Calculated properties

| compound | symmetry | system | functional | remark | result |
|---|---|---|---|---|---|
| TaMoSSe3 | P3m1 | neutral H interstitial, 24-atom cell | PBE | - | density of states within about 0.4 eV of the Fermi energy 0.262 states/eV per atom |
| LiIn | Pm3̄m | neutral In_Li, supercell size: 32 atoms | r2SCAN | - | density of states within about 0.4 eV of the Fermi energy 0.293 states/eV per atom |
| Co₂RhAl₃ | P3̄m1 | - | PBEsol | doubtful | density of states within about 0.4 eV of the Fermi energy 0.386 states/eV per atom |
| CoIrNi₂Si₈ | R3̄m | - | PBE | - | density of states within about 0.4 eV of the Fermi energy 0.209 states/eV per atom |
| WMoGeSi₃ | P4mm | ε_biaxial = +2%, strain plane (001) | rev-vdW-DF2 | - | density of states within about 0.4 eV of the Fermi energy 0.174 states/eV per atom |
| titanium monoarsenide | P6₃/mmc | neutral Tiᵢ, supercell size: 32 atoms | PBE | - | density of states within about 0.4 eV of the Fermi energy 0.617 states/eV per atom |
| Zr₂S₃Te | P3m1 | - | LDA | doubtful | density of states within about 0.4 eV of the Fermi energy 0.216 states/eV per atom |
| NbMo | Pm3̄m | - | MS2 | - | density of states within about 0.4 eV of the Fermi energy 0.672 states/eV per atom |
| aluminium | I4/mmm | - | rSCAN | - | density of states within about 0.4 eV of the Fermi energy 0.358 states/eV per atom |
| FeNiB₂ | Amm2 | - | PBEsol | - | density of states within about 0.4 eV of the Fermi energy 0.459 states/eV per atom; spin polarisation near the Fermi level -4.67 %; largest on-site spin moment 0.939 μB |
| ZrTiN₂ | P2/m | - | PBEsol | - | density of states within about 0.4 eV of the Fermi energy 0.374 states/eV per atom |
| Ti₃Sn | Pm3̄m | neutral V_Sn, supercell size: 32 atoms | PBE | - | density of states within about 0.4 eV of the Fermi energy 1.391 states/eV per atom |